| Compound | Space group | Functional | Result |
|---|---|---|---|
| Ba2SrIn3Ge3H3 | R3 | MS1 | unit cell volume (hexagonal axes, 36 atoms) 845.6 Å³ |
| Cl4Hf2S3Te | Cm | rev-vdW-DF2 | unit cell volume (20 atoms) 481.2 Å³ |
| InKP | C2/m | r2SCAN+rVV10 | unit cell volume (12 atoms) 318.7 Å³; volume per atom 26.56 Å³ |
| Cu2O2ScSeTeY | Imm2 | r2SCAN meta-GGA | unit cell volume 536.5 Å³; number of atoms in the cell 32 |